Simulation summary

Q: What does PBEsol+DMFT at 600 K with a fixed double counting, paramagnetic give for A15 V3Pd?
A: The paramagnet's gap by DMFT is 0.0 eV, the mass enhancement by DMFT is 1.40, the electronic heat capacity coefficient γ by DMFT, per formula unit is 26.8 mJ/(mol K²), the largest instantaneous local moment along one axis by DMFT is 1.96 μB and the paramagnet's largest lasting local moment along one axis by DMFT is 0.40 μB.
Experiment gives it a band gap of 0 eV (A15, a metal, no gap).